We ran r²SCAN+D3(BJ) on rhombohedral ZrOHBr [R3m, #160] and found that its unit cell volume (hexagonal axes, 12 atoms) is 175.4 Å³.